Calculated properties

According to HSE06, LiBaSb (space group P63/mmc) has a calculated electronic band gap of 1.3 eV.

According to PBEsol, α-strontium metasilicate ((001) in-plane biaxial strain of +3.6%, no out-of-plane cell relaxation) has a lowest optical-branch frequency at the BZ center (negative for an imaginary mode) of 72.59 1/cm, an average ε∞ of 2.744 and a static refractive index n(0) averaged over directions of 1.657. In experiments on unstrained SrSiO3 (C2/c), the refractive index is 1.599 (at 589 nm, middle principal value).

At the r²SCAN+rVV10 level, AsGe2Te3Y6 (space group C2/m, no. 12) shows a stiffness coefficient c11 of 155 GPa, a stiffness coefficient c12 of 23.0 GPa, a stiffness coefficient c13 of 29.2 GPa, a stiffness coefficient c22 of 131 GPa, a stiffness coefficient c23 of 58.1 GPa and a stiffness coefficient c33 of 122 GPa.

At the r²SCAN + SOC level, holes in Ca2InAlS5 (space group Cmc21) shows an absolute Seebeck coefficient S(T = 900 K) at doping level N = 1e+18 cm⁻³ of 778 μV/K, an absolute Seebeck coefficient S(T = 900 K) at doping level N = 1e+19 cm⁻³ of 580 μV/K, an absolute Seebeck coefficient S(T = 900 K) at doping level N = 1e+20 cm⁻³ of 382 μV/K and an absolute Seebeck coefficient S(T = 900 K) at doping level N = 1e+21 cm⁻³ of 190 μV/K.

At the r²SCAN+rVV10 level, Br4InY (space group C2/m, no. 12) shows an occupation n_4d per Y atom of 1.7, an occupation n_5s per In atom of 1.9, a mean energy of the filled indium 5s states measured from the valence band edge of -2.29 eV, an occupation n_5p per In atom of 0.8, an occupation n_4p per Br atom of 5.4 and a mean energy of the filled bromine 4p states measured from the valence band edge of -2.60 eV.

According to r2SCAN, Ge4InPt3Sr2 (space group P-4m2, no. 115) has a bare intraband plasma frequency ħω_p of 4.82 eV, a minimum principal-axis bare plasma energy ħω_p,min of 3.79 eV, an energy of the lowest-lying plasmon of 13.49 eV, a −Re(ε)/Im(ε) at a wavelength of 633 nm of 0.17, an opaque-surface solar absorptance α_sol of 42 % and a luminous transmittance of a 10 nm thick film of 32 %.

At the r²SCAN+rVV10 level, HIrSSe (space group P3m1, no. 156) shows an energy above the convex hull of 31 meV per atom, an energy of cohesion of 4.25 eV per atom, a density ρ of 7.69 g/cm³ and a DFT+SOC formation energy of -0.321 eV per atom.

At the OFR2 level, MnMo3Se8 (space group R-3m, no. 166) (lattice fixed to that of Cr3MnSe8) shows a density of states within about 0.4 eV of the Fermi energy of 0.641 states/eV per atom, a near-EF spin polarization of 5.21 % and a largest atomic spin magnetic moment of 3.196 μB.

At the r²SCAN+rVV10 level, Cd and Mg on each other's sites in MgCdTe2 (space group Pmc21) (charge: 0) shows a formation energy of a close antisite pair of 0.00 eV.

At the HSE06 level, BaAg3Si (space group R3m) shows a ΔHf of -0.2 eV per atom.

According to HSEsol, AuGe4Ni4PdRh2 (space group I4mm, no. 107) (-0.8% isotropic strain within the (001) plane) has a calculated electronic band gap of 0.0 eV.

At the r2SCAN level, Cu5Mg (space group C2/m, no. 12) shows a shear modulus G of 46.6 GPa, a Young's modulus (Y) of 124 GPa, a Poisson's coefficient ν of 0.33, a density ρ of 7.63 g/cm³, a bulk modulus under hydrostatic loading of 125 GPa and a universal anisotropy of 2.4.

At the HSE06 level, Cu2ZnSnS3Se (space group Cc) (remark: doubtful: it includes the strain energy of another functional's geometry) shows a ΔHf of -0.5 eV per atom.

According to r2SCAN, barium metaphosphate (space group P2_1/c, no. 14) (at a temperature of 600 K) has a lattice thermal conductivity along the a axis of 0.67 W/(m K).

According to r2SCAN, a (321)-oriented Nb3Pd surface (space group Pm-3n, no. 223) has a surface energy per unit area of 2.5 J/m².

At the r2SCAN level, ScIr3 (space group I4/mmm) shows an orbital-resolved DOS at EF for Sc 3d (eV⁻¹ per Sc atom) of 0.32 and an orbital-resolved DOS at EF for Ir 5d (eV⁻¹ per Ir atom) of 0.57.

According to r²SCAN + SOC, AlF6V (space group R-3, no. 148) has a magnetic polarization J (spin only) of 0.25 T.

At the r2SCAN level, In10La2Ni (space group I4/mmm, no. 139) shows a Vzz at the La nucleus of 5.28 ×10²¹ V/m², a La-site field-gradient asymmetry parameter of 0.00, a magnitude of e²qQ/h at the La site of 26.3 MHz and a frequency of the uppermost La NQR line of 5.64 MHz.

At the r2SCAN level, Na2CuP (space group Cmcm) shows a mean atoms-in-molecules (AIM) charge on Na of 0.81 e, a mean atoms-in-molecules (AIM) charge on Cu of -0.15 e and a mean atoms-in-molecules (AIM) charge on P of -1.47 e.

According to r2SCAN, orthorhombic perovskite cadmium metastannate has an electronic dielectric permittivity εel (r2SCAN meta-GGA) of 4.59.

According to r²SCAN shifted to the HSE06 gap, AgF6KPt (space group P-31c, no. 163) has a refractive index extrapolated to infinite wavelength of 1.71, a high-frequency dielectric constant of 2.91, an index of refraction n for 589 nm light of 1.75, a Δn(λ → ∞) of 0.042, a Δn(589 nm) of 0.048 and an Abbe number of 23.

According to r2SCAN, Hf3O8Si (space group I-42m, no. 121) has an E_coh with spin-orbit coupling of 7.35 eV per atom.

At the r²SCAN+rVV10 level, Ga2Ge2Mg (space group P-3m1, no. 164) shows a density ρ of 5.19 g/cm³, a formation energy with respect to competing phases of 73 meV per atom, an energy of cohesion of 3.23 eV per atom and an electronic DOS g(EF) of 0.24 per eV per atom.

At the r2SCAN level, AgAsS (space group Pnma, no. 62) shows a 1D u_rms(Ag) at 298 K of 0.183 Å, a 1D u_rms(As) at 298 K of 0.125 Å and a 1D u_rms(S) at 298 K of 0.146 Å.

At the r2SCAN level, Ge2La6RhS14 (space group P1, no. 1) shows an incompressibility of 63 GPa.

At the r2SCAN level, Pd5Sn2Y2 (space group P4/mmm, no. 123) shows a Drude plasma frequency of 3.57 eV, an rms band velocity at the Fermi level of 5.06 ×10⁵ m/s, a λ × ρ0 of 21.2 ×10⁻¹⁶ Ω m², a smallest principal plasma frequency of 2.71 eV, a maximum plasma energy ħω_p of 3.93 eV and a ρ × λ (best axis) of 17.5 ×10⁻¹⁶ Ω m².

According to BEEF-vdW, HfV3N4 (space group I4/mmm) has a density of states within about 0.2 eV of the Fermi energy of 0.907 states/eV per atom.

At the r²SCAN+rVV10 level, Mn(SCN)2 (space group C2/m) shows a b-axis hole mass mh,b of 3.5 m₀, a hole band mass in a direction inclined at 4° to [100] of 4.7 m₀ and an effective mass of holes at 4° to the ab-plane normal of 40 m₀.

According to r2SCAN, RbBF4 (space group Pnma) has an electron DOS effective mass of 0.57 m₀, a Nc at 300 K of 1.1e+19 cm⁻³, an energy separation to the next conduction band of 1.60 eV, a hole density-of-states effective mass of 42 m₀, a 300 K effective density of valence-band states NV of 6.8e+21 cm⁻³ and a VB1–VB2 splitting of 0.00 eV.

At the optB88-vdW level, CuLuO2 (space group P6_3/mmc, no. 194) (remark: without LO-TO splitting) shows a maximum zone-center phonon frequency (no LO-TO splitting) of 713 1/cm.

At the r2SCAN level, InS (space group Pnnm) (-3% biaxial strain in the (010) plane) shows a lowest optical-branch frequency at the BZ center (negative for an imaginary mode) of 42.74 1/cm, an average ε∞ of 8.369 and a static refractive index n(0) averaged over directions of 2.893.

According to PBEsol, CdSeO4 (space group Pmn21) (on the lattice of CdSO4) has an average nearest-neighbor distance of 1.747 Å and an average nearest-neighbor distance at the 4-coordinate Se site of 1.660 Å.